Calculated properties

| Compound | Space group | Method | dNN(Ru–B) [angstrom] | dNN(Rh–B) [angstrom] | dNN(Sc–B) [angstrom] | dNN(Fe–Ru) [angstrom] |
|---|---|---|---|---|---|---|
| B2FeRhRu4Sc2 | #127 | DFT (r2SCAN) | 2.17 | 2.25 | 2.57 | 2.58 |